DFT results

Q: What does r²SCAN give for tetragonal HgLiNaO2 (P4/nmm)?
A: The shear elastic modulus is 19 GPa and the Young's modulus is 51 GPa.

Q: What does r²SCAN give for tetragonal Ga8CuSc2 (P4/mmm)?
A: The shear elastic modulus is 36 GPa and the Young's modulus is 95 GPa.

Task: estimate the r²SCAN result for hexagonal Os5Ni3 (P-6m2).
Answer: shear elastic modulus 153 GPa and Young's modulus 400 GPa

Task: estimate the r²SCAN result for Cs2Co2Sn3O10 (C2/m).
Answer: shear elastic modulus 63 GPa and Young's modulus 162 GPa

Task: estimate the r²SCAN result for tetragonal Bi4MgLa2 (P-4m2).
Answer: shear elastic modulus 26 GPa and Young's modulus 65 GPa